We ran HSE06 on SrYAuS3 [P21/m] and found that its calculated energy gap is 0.88 eV.

We ran r2SCAN+rVV10 on amorphous Si68Al26Ca6 oxynitride with 45% N (remark: a learned potential made the glass) and found that its average Born dynamical charge of aluminum is 2.74 e, its average Born dynamical charge of calcium is 2.47 e, its average Born dynamical charge of nitrogen is -2.22 e, its average Born dynamical charge of oxygen is -1.91 e and its average Born dynamical charge of silicon is 3.17 e.